First-principles data

r²SCAN+U run on CrPrCaO4 (Cmc21, No. 36) finished: conventional cell volume = 353.6 Å³, number of formula units Z = 4